With r2SCAN, we obtain for NbRu4Ga3 in Im-3m a unit-cell volume of 224.3 Å³ and a number of formula units Z of 2.
Calculations on B5 Ca2 Ru3 in C2, #5 with r2SCAN yield a unit-cell volume of 275.6 Å³, a number of atoms in the cell of 20 and a volume per atom of 13.78 Å³.